Within r2SCAN, Ga₃AgY₄ (Imma, orthorhombic) is found to have a cell volume V of 3867 Å³ and a number of formula units Z of 20.